First-principles data

Crystal  Space group  Case  Method  Remark  Result
BaBi2B4O10  P21/c  Ba on Bi's site, site 4e at 0.27 0.65 0.63  HSE  further charges may be stable  transition level above valence band (+1/0) 0.36 eV; transition level below conduction band (+1/0) 4.34 eV; transition level above valence band (0/-1) 0.70 eV; transition level below conduction band (0/-1) 4.00 eV
Sr2PO3N  #62  V_O, 8d site (0.23, 0.53, 0.33)  r2SCAN with HSE06 band edges  further charges may be stable  transition level above valence band (+2/+1) 1.34 eV; transition level below conduction band (+2/+1) 3.91 eV; transition level above valence band (+1/0) 1.76 eV; transition level below conduction band (+1/0) 3.49 eV; transition level above valence band (0/-2) 4.67 eV; transition level below conduction band (0/-2) 0.58 eV
ordered CdSe0.5S0.5  #156  Li_Cd, Wyck. 1a, frac. coords. 0 0 0  DD-RSH-CAM  further charges may be stable  transition level above valence band (+1/-1) 0.50 eV; transition level below conduction band (+1/-1) 1.76 eV
zircon-type scandium(III) phosphate  #141  C_O  r2SCAN with HSE06 band edges  further charges may be stable  transition level above valence band (0/-1) 3.66 eV; transition level below conduction band (0/-1) 3.03 eV; transition level above valence band (-1/-2) 4.70 eV; transition level below conduction band (-1/-2) 1.99 eV
α-quartz SiO2  P3221  C on O's site next to interstitial Li  PBE0  C_O–Li_i(+1) is lower with its parts further apart  transition level above valence band (+1/0) 3.60 eV
Hg2P3Cl  #15  V_Cl  DD-RSH-CAM  -  transition level above valence band (+1/-1) 1.21 eV; transition level below conduction band (+1/-1) 0.55 eV
a-Y40O60 (at.%)  -  Bi_Y, average over sites  HSE  this method failed its lab check; a learned potential made the glass  transition level above valence band (+2/+1) 1.68 eV; transition level below conduction band (+2/+1) 3.52 eV; transition level above valence band (+1/0) 1.25 eV; transition level below conduction band (+1/0) 3.95 eV; transition level above valence band (0/-1) 4.00 eV; transition level below conduction band (0/-1) 1.19 eV
monoclinic HfO2  P21/c  Mg on Hf's site next to Sr on Hf's site  HSE  the host may rearrange around Mg_Hf–Sr_Hf(-2); Mg_Hf–Sr_Hf(-4) may not be converged  transition level above valence band (-2/-4) 2.30 eV; transition level below conduction band (-2/-4) 3.39 eV
SrCa5O6  #12  H_i  HSE  -  transition level above valence band (+1/-1) 3.64 eV; transition level below conduction band (+1/-1) 1.55 eV
zinc metaarsenite  #14  Al_Zn  r2SCAN+rVV10 with HSE06 band edges  -  transition level above valence band (+1/0) 3.54 eV; transition level below conduction band (+1/0) 1.31 eV
Zn4BeS5  I-4m2  S on Zn's site, site 4e at 0 0 0.41  r2SCAN with HSE06 band edges  -  transition level above valence band (-1/-2) 2.10 eV; transition level below conduction band (-1/-2) 1.65 eV
a-Ta28.57O71.43 (at.%)  -  S_Ta, average over sites  r²SCAN  the same calculation in HSE06 failed its lab check; a learned potential made the glass  transition level above valence band (+1/0) 3.39 eV; transition level above valence band (0/-1) 0.94 eV; transition level above valence band (+1/-1) 2.16 eV
disilver carbonate  #11  V_Ag  HSE  -  transition level above valence band (0/-1) 0.11 eV; transition level below conduction band (0/-1) 1.77 eV
LiGeSe2  #2  As_Se, Wyckoff position 2i (0.29, 0.78, 0.4)  HSE  further charges may be stable  transition level above valence band (0/-1) 0.84 eV; transition level below conduction band (0/-1) 1.22 eV
wurtzite-stannite Cu2ZnGeS4  Pmn21  Li on Zn's site  r2SCAN with HSE06 band edges  -  transition level above valence band (0/-1) 0.09 eV; transition level below conduction band (0/-1) 1.68 eV
I-copper tungsten sulfide  -  H_i  DD-RSH-CAM  -  transition level above valence band (+1/0) 1.35 eV; transition level below conduction band (+1/0) 1.45 eV
bismuth tetratitanate  #15  Ti_i  DD-RSH-CAM  -  transition level above valence band (+4/+3) 3.74 eV; transition level below conduction band (+4/+3) 0.71 eV
Ba(PF6)F  #2  Ba_i  r2SCAN with HSE06 band edges  further charges may be stable  transition level above valence band (+2/0) 4.39 eV; transition level below conduction band (+2/0) 4.29 eV
Rb2Mg5As4  #63  vanadium substitutional on magnesium, Wyckoff site 8f, x = 0, y = 0.36, z = 0.61  r2SCAN+rVV10 with HSE06 band edges  -  transition level above valence band (+2/+1) 0.31 eV; transition level below conduction band (+2/+1) 1.79 eV; transition level above valence band (+1/0) 0.76 eV; transition level below conduction band (+1/0) 1.35 eV; transition level above valence band (0/-1) 1.98 eV; transition level below conduction band (0/-1) 0.13 eV
β-gallium sesquioxide  #12  C_O-Ge_Ga complex  r²SCAN  C_O–Ge_Ga(+5) may not be converged; the host may rearrange around C_O–Ge_Ga(+5)  transition level above valence band (+5/+1) 0.81 eV
LuBi(BO3)2  #148  Pb_Bi  HSE  -  transition level above valence band (+1/-1) 1.34 eV; transition level below conduction band (+1/-1) 3.91 eV
CdInSbTe  #160  V_Sb  HSE  further charges may be stable  transition level above valence band (+3/+1) 0.21 eV; transition level below conduction band (+3/+1) 0.60 eV; transition level above valence band (+1/-1) 0.53 eV; transition level below conduction band (+1/-1) 0.28 eV
a-La18.18Si18.18O63.64 (at.%)  -  Cl_O, average over sites  r²SCAN  the same calculation in HSE06 failed its lab check; a learned potential made the glass  transition level above valence band (+1/0) 4.15 eV; transition level above valence band (0/-1) 3.35 eV; transition level above valence band (+1/-1) 3.75 eV
InAsSe3  #36  Se_i  HSE  -  transition level above valence band (+2/0) 0.42 eV; transition level below conduction band (+2/0) 0.80 eV
M-yttrium orthotantalate  -  Y_i  r2SCAN with HSE06 band edges  -  transition level above valence band (+3/+2) 3.71 eV; transition level below conduction band (+3/+2) 2.01 eV; transition level below conduction band (+2/+1) 1.59 eV
BaSr4Au2O8  #139  V_Sr  r2SCAN with HSE06 band edges  further charges may be stable  transition level above valence band (-1/-2) 0.95 eV; transition level below conduction band (-1/-2) 2.07 eV
M-type lutetium orthotantalate  #15  vanadium substitutional on tantalum  HSE  -  transition level above valence band (0/-1) 2.98 eV; transition level below conduction band (0/-1) 2.74 eV; transition level above valence band (-1/-2) 3.81 eV; transition level below conduction band (-1/-2) 1.91 eV
Ba2ZnSi2O7  #15  Si_Zn  HSE  further charges may be stable  transition level above valence band (+2/0) 4.67 eV; transition level below conduction band (+2/0) 1.24 eV
orthorhombic ZnSb  Pbca  Sn on Sb's site  HSE  -  transition level above valence band (0/-1) 0.00 eV; transition level below conduction band (0/-1) 0.62 eV
Si2N2O  Cmc21  B on Si's site next to interstitial H  r²SCAN  -  transition level above valence band (+1/0) -0.24 eV
monoclinic digallium trisulfide  #9  Ga_i  r2SCAN with HSE06 band edges  further charges may be stable  transition level above valence band (+3/+1) 1.39 eV; transition level below conduction band (+3/+1) 1.55 eV; transition level above valence band (+1/0) 2.25 eV; transition level below conduction band (+1/0) 0.70 eV; transition level above valence band (0/-1) 2.37 eV; transition level below conduction band (0/-1) 0.58 eV
LaBi3Se6  #11  Sn_Bi, atomic position 2e: 0.6, 0.25, 0.15  DD-RSH-CAM  -  transition level above valence band (+1/0) 0.61 eV; transition level below conduction band (+1/0) 0.97 eV; transition level above valence band (0/-1) 0.65 eV; transition level below conduction band (0/-1) 0.94 eV